| formula | symmetry | case | functional | remark | highest zone-center phonon frequency [cm⁻¹] |
|---|---|---|---|---|---|
| BeHgZnS3 | Imm2 | -1.5% biaxial strain in the (100) plane | PBEsol | without LO-TO splitting | 543 |
| Ca$_{2}$O$_{2}$S$_{2}$Sn | C2/m | - | r2SCAN | without LO-TO splitting | 595 |